compound, space group, system, functional, remark, result
BaCuSeF, P4/nmm, interstitial H, r2SCAN with HSE06 band edges, -, zero-phonon energy for hole capture at a centre of charge -1 1.34 eV; lattice relaxation energy for hole capture by the -1 charge state 0.63 eV; emission maximum assuming radiative hole capture by a center of charge -1 0.72 eV; emission linewidth at 300 K for hole capture by the -1 charge state 0.46 eV
Sc4C3, I-43d, vacancy on the Sc sublattice, r2SCAN with HSE06 band edges, -, zero-phonon energy for hole capture at a centre of charge +2 0.68 eV; lattice relaxation energy for hole capture by the +2 charge state 0.18 eV; emission maximum assuming radiative hole capture by a center of charge +2 0.50 eV; emission linewidth at 300 K for hole capture by the +2 charge state 0.23 eV
Sm(SeO3)Cl, Pnma, "C on O's site, site 4c at 0.25 0.25 0.81", r2SCAN with HSE06 band edges, further charges may be stable, zero-phonon energy for hole capture at a centre of charge 0 3.06 eV; lattice relaxation energy for hole capture by the 0 charge state 0.94 eV; average vibrational quantum for hole capture by a center of charge 0 46 meV; lower limit of the Huang-Rhys parameter for hole capture at q = 0 20.5; classical activation barrier to radiationless hole capture at a centre of charge 0 1.19 eV; emission maximum assuming radiative hole capture by a center of charge 0 2.12 eV
BiGaTeO6, P312, Pb dopant on a Bi site, r2SCAN with HSE06 band edges, -, "E_ZPL (electron capture, initial charge 0) 2.58 eV; E_rel (e⁻ capture at q = 0) 0.66 eV; mean phonon energy ħω for electron capture at q = 0 70 meV; lower bound on the Huang–Rhys factor S for electron capture in charge state 0 9.4; classical ΔE_b for nonradiative electron capture at charge 0 1.41 eV; emission peak energy for radiative electron capture in charge state 0 1.92 eV"
2H-SnS2, P-3m1, N on S's site, r2SCAN+rVV10 with HSE06 band edges, further charges may be stable, zero-phonon energy for hole capture at a centre of charge -1 1.27 eV; lattice relaxation energy for hole capture by the -1 charge state 0.56 eV; average vibrational quantum for hole capture by a center of charge -1 28 meV; lower limit of the Huang-Rhys parameter for hole capture at q = -1 20.2; classical activation barrier to radiationless hole capture at a centre of charge -1 0.23 eV; emission maximum assuming radiative hole capture by a center of charge -1 0.71 eV
BeGeN2, Pna2_1, Li dopant on a Be site, r2SCAN with HSE06 band edges, further charges may be stable, "E_ZPL (electron capture, initial charge 0) 4.29 eV; E_rel (e⁻ capture at q = 0) 0.66 eV; mean phonon energy ħω for electron capture at q = 0 78 meV; lower bound on the Huang–Rhys factor S for electron capture in charge state 0 8.5; classical ΔE_b for nonradiative electron capture at charge 0 4.98 eV; emission peak energy for radiative electron capture in charge state 0 3.63 eV"
Na2HfSi2O7, P-1, "O vacancy, site 2i at 0.32 0.78 0.04", r2SCAN with HSE06 band edges, -, "E_ZPL (electron capture, initial charge +1) 3.48 eV; E_rel (e⁻ capture at q = +1) 1.72 eV; mean phonon energy ħω for electron capture at q = +1 65 meV; lower bound on the Huang–Rhys factor S for electron capture in charge state +1 26.4; classical ΔE_b for nonradiative electron capture at charge +1 0.45 eV; emission peak energy for radiative electron capture in charge state +1 1.75 eV"
Bi2Si3O9, P63/m, Al on Si's site, r2SCAN with HSE06 band edges, further charges may be stable, "E_ZPL (electron capture, initial charge 0) 4.08 eV; E_rel (e⁻ capture at q = 0) 1.35 eV; mean phonon energy ħω for electron capture at q = 0 52 meV; lower bound on the Huang–Rhys factor S for electron capture in charge state 0 26.1; classical ΔE_b for nonradiative electron capture at charge 0 1.38 eV; emission peak energy for radiative electron capture in charge state 0 2.73 eV"
xenotime YPO4, I4_1/amd, O self-interstitial, r2SCAN with HSE06 band edges, -, "E_ZPL (electron capture, initial charge 0) 4.08 eV; E_rel (e⁻ capture at q = 0) 3.68 eV"
MgAu2F8, P2_1/c, F self-interstitial, r2SCAN with HSE06 band edges, -, zero-phonon energy for hole capture at a centre of charge -1 2.48 eV; lattice relaxation energy for hole capture by the -1 charge state 0.78 eV; emission maximum assuming radiative hole capture by a center of charge -1 1.69 eV; emission linewidth at 300 K for hole capture by the -1 charge state 0.50 eV
La4Zr3O12, P1, "Hf dopant on a La site, on the 1a site, fractional coordinates 0.56, 0.09, 0.26", r2SCAN with HSE06 band edges, -, zero-phonon energy for hole capture at a centre of charge 0 4.58 eV; lattice relaxation energy for hole capture by the 0 charge state 0.93 eV; average vibrational quantum for hole capture by a center of charge 0 49 meV; lower limit of the Huang-Rhys parameter for hole capture at q = 0 19.2; classical activation barrier to radiationless hole capture at a centre of charge 0 3.55 eV; emission maximum assuming radiative hole capture by a center of charge 0 3.64 eV
Ba3CdTa2O9, P-3m1, vacancy on the Ta sublattice, r2SCAN with HSE06 band edges, -, zero-phonon energy for hole capture at a centre of charge -2 2.70 eV; lattice relaxation energy for hole capture by the -2 charge state 1.81 eV; average vibrational quantum for hole capture by a center of charge -2 28 meV; lower limit of the Huang-Rhys parameter for hole capture at q = -2 65.0; classical activation barrier to radiationless hole capture at a centre of charge -2 0.11 eV; emission maximum assuming radiative hole capture by a center of charge -2 0.89 eV